With r2SCAN, we obtain for CuAu3Zn8 [Fmmm] a density of states at the Fermi energy including spin-orbit interaction of 0.31 per eV per atom.

Calculations on PbHgO [P4/nmm] with r2SCAN+rVV10 yield a density of states at the Fermi energy including spin-orbit interaction of 0.06 per eV per atom.